{"formula": "K2GeBr2Cl2", "sg": "I4/mmm, tetragonal", "xc": "r2SCAN+rVV10 shifted to the HSE06 gap", "refractive index at 589 nm (across c)": 2.57, "refractive index at 589 nm (along c)": 2.04}
{"formula": "Pd(SO4)2·2H2O", "sg": "P21/c, monoclinic", "xc": "r2SCAN+rVV10 shifted to the HSE06 gap", "refractive index at 589 nm (along b)": 2.14, "refractive index at 589 nm (at 3° from a)": 2.15, "refractive index at 589 nm (nearly perpendicular to the ab plane)": 2.43}
{"formula": "Cs2MgGeTe4", "sg": "I-42m, tetragonal", "xc": "r2SCAN+rVV10 shifted to the HSE06 gap", "refractive index at 589 nm (across c)": 2.65, "refractive index at 589 nm (along c)": 2.87}
{"formula": "Tl3DyTm2Se6", "sg": "C2/m", "xc": "r2SCAN+rVV10 shifted to the HSE06 gap", "refractive index at 589 nm (along a)": 2.93, "refractive index at 589 nm (along b)": 2.93, "refractive index at 589 nm (perpendicular to the ab plane)": 3.08}